C₂₈H₃₀O₂S₂ [P1̄, No. 2], at 1.5 gigapascals by DD-PBE0 => calculated band gap 2.12 eV